First-principles data

ordered ZnPSe1.5S1.5 [R-3] | r2SCAN+rVV10 | total magnetic moment per atom 0.00 μ_B/atom
calcium indium sulfide CaIn2S4 [Imma] | r2SCAN+rVV10 | total magnetic moment per atom 0.00 μ_B/atom
titanium tantalum boride TiTaB4 [P6/mmm] | DFT-PBE | total magnetic moment per atom 0.00 μ_B/atom
In6PtGe2O9 [Fm-3m] | DFT (r2SCAN) | total magnetic moment per atom 0.00 μ_B/atom
strontium platinum germanide SrPtGe [Pnma] | DFT (r2SCAN) | total magnetic moment per atom 0.00 μ_B/atom
Lu2NiCO2 [Immm] | r2SCAN+rVV10 | total magnetic moment per atom 0.00 μ_B/atom
ThTiPO [P4/nmm] | r2SCAN+rVV10 | total magnetic moment per atom 0.00 μ_B/atom
TeSe [P1] | r2SCAN+rVV10 | total magnetic moment per atom 0.00 μ_B/atom
double perovskite UYBa2O6 | r2SCAN+U | total magnetic moment per atom 0.00 μ_B/atom
cesium tantalum sulfide CsTaS4 [Cmcm] | r2SCAN+rVV10 | total magnetic moment per atom 0.00 μ_B/atom
LiAgC2 [P-6m2] | DFT (r2SCAN) | total magnetic moment per atom 0.00 μ_B/atom
Rb3OCl [R-3c] | DFT (r2SCAN) | total magnetic moment per atom 0.00 μ_B/atom
CdBa5C12O12N12 [R-3] | r2SCAN+rVV10 | total magnetic moment per atom 0.00 μ_B/atom
barium strontium germanide Ba3Sr2Ge3 [Fmm2] | DFT (r2SCAN) | total magnetic moment per atom 0.00 μ_B/atom
La2GeAs [Cmcm] | DFT (r2SCAN) | total magnetic moment per atom 0.00 μ_B/atom
titanium tantalum oxide TiTaO4 [Cmmm], (010) surface, 10.1 Å thick film | r2SCAN+rVV10 | total magnetic moment per atom 0.12 μ_B/atom